Computed values

We ran r²SCAN on the YCuZnAs2(0001) surface [P3m1] (remark: may be polar) and found that its γ_surf is 0.63 J/m².